Calculated properties

crystal	symmetry	system	method	calculated Eg [eV]
AlRbAsH	P6₃mc	-	DFT (LDA)	1.8
WMo₂Se₆	Cm	under 0.5 GPa	M06-SX	1.6
MoTa₂	P4/mmm	-	mBEEF	0.0
ZrCeCa₂P₄	P2/m	-	DFT-HSE06	0.4
Rb₂SeCl₄Br₂	I4/mmm	-	HSE12s	2.7
Al₅AgSe₈	C2	-	DFT-r2SCAN	1.8
Cr₅Mo₄	I4/mmm	-	DFT-HSE06	0.0
AlNb₂TiC₂	P6₃/mmc	-	OFR2	0.0